2H-tungsten diselenide, C-for-Se substitution (CSe), sublattice concentration 1/16
functional: r2SCAN0
calculated widest gap in the density of states around EF: 0.833 eV
calculated energy gap between occupied and unoccupied states: 0.833 eV
experimental value: undoped WSe2 (layer-type, P63/mmc): band gap 1.2 eV

W2Ba3O9 [#167], Mg-for-W substitution (MgW), sublattice concentration 1/4
functional: AM05
calculated widest gap in the density of states around EF: 2.857 eV
calculated energy gap between occupied and unoccupied states: 0.000 eV

NbLaNaKO5 [#129], Sn-for-Nb substitution (SnNb), sublattice concentration 1/4
functional: CAM-B3LYP
calculated widest gap in the density of states around EF: 4.529 eV
calculated energy gap between occupied and unoccupied states: 3.326 eV
total spin moment ms of the cell: 1 Bohr magnetons
largest on-site spin moment: 0.247 Bohr magnetons

Cd5MgSTe5 [#156], neutral S antisite on the Te site (STe) (site 2 of 5), cell size N_atoms = 36
functional: r2SCAN
calculated widest gap in the density of states around EF: 1.135 eV
calculated energy gap between occupied and unoccupied states: 1.135 eV

SrAgCrSe3 [P21/m], Cu substituting for Ag, 1 in 4
functional: HSE06
calculated widest gap in the density of states around EF: 0.944 eV
calculated energy gap between occupied and unoccupied states: 0.944 eV
total spin moment ms of the cell: 12 Bohr magnetons
largest on-site spin moment: 3.210 Bohr magnetons

SnAg2BeS4 [#121]
functional: r2SCAN0
calculated widest gap in the density of states around EF: 2.535 eV
calculated energy gap between occupied and unoccupied states: 2.535 eV

pyrite-type palladium pernitride
functional: HISS
calculated widest gap in the density of states around EF: 1.740 eV
calculated energy gap between occupied and unoccupied states: 1.740 eV

layered lithium niobite
functional: B3PW91
calculated widest gap in the density of states around EF: 2.873 eV
calculated energy gap between occupied and unoccupied states: 2.873 eV

ordered Sc0.4Ga0.2Al0.4N [#160], Ge-for-Al substitution (GeAl) (site 2 of 2), sublattice concentration 1/8
functional: HSE06
calculated widest gap in the density of states around EF: 2.171 eV
calculated energy gap between occupied and unoccupied states: 0.000 eV

layered antiperovskite Li7O2Br3, neutral Br monovacancy (VBr) (12-fold site), cell size N_atoms = 24
functional: HSE06
calculated widest gap in the density of states around EF: 3.027 eV
calculated energy gap between occupied and unoccupied states: 1.067 eV
total spin moment ms of the cell: 1 Bohr magnetons
largest on-site spin moment: 0.028 Bohr magnetons

ZnLaMg2P3 [#194]
functional: HSE06
calculated widest gap in the density of states around EF: 1.124 eV
calculated energy gap between occupied and unoccupied states: 1.124 eV

GaBP2 [#156]
functional: r2SCAN
calculated widest gap in the density of states around EF: 0.428 eV
calculated energy gap between occupied and unoccupied states: 0.428 eV